Computed values

r²SCAN predicts that Tm2Co12P7 [P-6] has an energy above hull of 1 meV/atom, a states at Fermi level of 0.38 per eV per atom, an unenhanced Sommerfeld coefficient of 18.9 mJ/(mol K²), a density of 8.58 g/cm³ and a net moment without 4f moments of 6.46 μB per formula unit.